Calculated properties

ordered Cd0.5Zn0.5Te (P3m1, No. 156); DFT-HSE06 (remark: doubtful); calculated energy band gap: 0.20 eV
Sc3Ni2Cd (P4/mmm, No. 123); DFT-r2SCAN; calculated energy band gap: 0.00 eV
MnTi2Se2S2 (C2/m); DFT-HSE06; calculated energy band gap: 0.53 eV
orthorhombic Sr2Si; MS2; calculated energy band gap: 0.65 eV
(11-20) MnFe2Co surface (P-6m2, No. 187), d_slab = 4.9 Å; HISS; calculated energy band gap: 0.00 eV
Sr2BiAmO6 (P21/c); DFT-HSE06; calculated energy band gap: 1.52 eV
MnTa2(P2O7)3 (P2_1/c, No. 14); r2SCAN+U; calculated energy band gap: 1.92 eV
Sr2Pd4Bi3Sb (P-4m2); DFT-HSE06; calculated energy band gap: 0.00 eV